First-principles data

Crystal; Space group; Functional; Result
HfCu3Si2; C2/m, monoclinic; r2SCAN; "ε2 at 3 eV excluding the intraband (Drude) term 16; ε2 at 5 eV excluding the intraband (Drude) term 9.5"
Ba3Pd2Ag7; R-3m, rhombohedral; r2SCAN; "ε2 at 0.5 eV excluding the intraband (Drude) term 71; ε2 at 0.75 eV excluding the intraband (Drude) term 47; ε2 at 1 eV excluding the intraband (Drude) term 33; ε2 at 1.25 eV excluding the intraband (Drude) term 23; ε2 at 1.5 eV excluding the intraband (Drude) term 16; ε2 at 2 eV excluding the intraband (Drude) term 11"
SrYNi2In4; Amm2; r2SCAN; "ε2 at 3 eV excluding the intraband (Drude) term 15; ε2 at 5 eV excluding the intraband (Drude) term 6.8"
LuNi2 Laves phase; Fd-3m; r2SCAN; "ε2 at 0.5 eV excluding the intraband (Drude) term 66; ε2 at 0.75 eV excluding the intraband (Drude) term 83; ε2 at 1 eV excluding the intraband (Drude) term 40; ε2 at 1.25 eV excluding the intraband (Drude) term 32; ε2 at 1.5 eV excluding the intraband (Drude) term 33; ε2 at 2 eV excluding the intraband (Drude) term 26"